Simulation summary

r2SCAN run on ScIn(BO3)2 (R-3, No. 148) finished: volume of the conventional unit cell (hexagonal axes) = 307.2 Å³, number of atoms in the cell = 30
PBEsol run on ZrIrSi (Pnma, No. 62) finished: volume of the conventional unit cell = 189.6 Å³, number of atoms in the cell = 12